formula, space group, system, functional, remark, result
rhombohedral yttrium oxide fluoride, "R-3m, rhombohedral", tungsten interstitial defect, r2SCAN with HSE06 band edges, further charges may be stable, unpaired electrons (charge +6) 0.00; unpaired electrons (charge +4) 2; unpaired electrons (charge +3) 1; unpaired electrons (charge +2) 0.00; unpaired electrons (charge +1) 1; unpaired electrons (charge 0) 0.00
CsRbAl2F8, "R-3, rhombohedral", -, r2SCAN, -, field gradient Vzz (Cs) -4.81 ×10²¹ V/m²; field gradient's asymmetry (Cs) 0.00; quadrupole coupling size (Cs) 0.399 MHz; highest NQR line (Cs) 0.085 MHz; field gradient Vzz (Rb) -0.41 ×10²¹ V/m²; field gradient's asymmetry (Rb) 0.00
NiMn2O6(10-10), "P-31m, trigonal", MnO2 termination above NiO2, r2SCAN, -, work function 6.91 eV
UReB3, P63/mmc, "La substituting for U, 1 in 6", HISS, -, density of states within about 0.4 eV of the Fermi level 0.225 states/eV per atom
Rh3Zn2Sn, "P-3m1, trigonal", -, PBEsol with spin–orbit coupling, -, resistivity rise at 300 K 0.36 % per K; resistivity at 77 K 0.80 μΩ cm; resistivity of 8nm wire along best of three axes at 300 K 22 μΩ cm; current weighted mean free path at 300 K 45 nm; Drude lifetime at 300 K 50 fs; electronic thermal conductivity by Wiedemann Franz at 300 K 150 W/(m K)
BaAuIn, P-6m2, -, r2SCAN, -, daylight through a 10 nm film 47 %; width of hyperbolic range 0.00 eV; mean interband ε2 from 800 to 2500 nm 27
CsAgNpCl6, Imma, -, r2SCAN+U, -, field gradient Vzz (Cs) 1.34 ×10²¹ V/m²; field gradient's asymmetry (Cs) 1; quadrupole coupling size (Cs) 0.111 MHz; highest NQR line (Cs) 0.021 MHz; field gradient Vzz (Ag) -15.9 ×10²¹ V/m²; field gradient's asymmetry (Ag) 0.24
Ge7Si9, "P1, triclinic", -, HSE06, -, theoretical least direct gap 1.20 eV; theoretical band gap with spin-orbit coupling 1.01 eV
KCaBiF6, "P-6, hexagonal", -, r2SCAN, -, hole mass (in the ab plane) 5.5 m_e; hole mass (along c) 7.9 m_e
Hg2InAlCl4, "Cm, monoclinic", -, PBEsol, -, mean electron effective mass 0.61 electron masses
Pd14PtBi, Amm2, -, r2SCAN, -, resistivity times mean free path along worst axis 18.1 ×10⁻¹⁶ Ω m²; spin polarisation of current 10 %
YAu4Al2, "Pnma, orthorhombic", -, r2SCAN, -, nearest neighbours (Au–Al) 2.56 Å; nearest neighbours (Y–Au) 3.07 Å
Fe5Rh, "Cmmm, orthorhombic", -, r2SCAN, -, states at the Fermi level per eV per atom of its element (Fe 3d) 0.44; states at the Fermi level per eV per atom of its element (Rh 4d) 0.21
MgNiIr4Zn2, Pmm2, (101) surface, r2SCAN, -, surface energy 1.76 J/m²
NaC2O2, "P21/c, monoclinic", "substitutional potassium impurity at the sodium site, 1 out of 8", HSE06, -, theoretical widest gap near the Fermi level 4.061 eV; theoretical gap between filled and empty levels 4.061 eV
Nb2Co2GaBi, I-42d, holes, r2SCAN with spin–orbit coupling, "The undoped crystal's own electrons and holes change the coefficient by 10 μV/K or more up to 10¹⁹ per cm³ at 900 K, and the second set's often at heavier doping and lower temperature too. Those values hang on the gap, and on giving electrons and holes the same relaxation time. HSE06 gives these bands a gap of 1.25 eV", Seebeck coefficient at 300 K (doping 1e+18 per cm³) 590 μV/K; Seebeck coefficient at 300 K (doping 1e+19 per cm³) 399 μV/K; Seebeck coefficient at 300 K (doping 1e+20 per cm³) 250 μV/K; Seebeck coefficient at 300 K (doping 1e+21 per cm³) 139 μV/K